Simulation summary

Calculations on MgPt3 in Pm-3m with DFT (PBE) yield a volume of the conventional unit cell (4 atoms) of 62.16 Å³.